crystal, symmetry, method, calculated band gap in the photodiode [eV]
BaSiO3, "P2_12_12_1, orthorhombic", "HSE06, with r2SCAN's spin-orbit correction", 6.37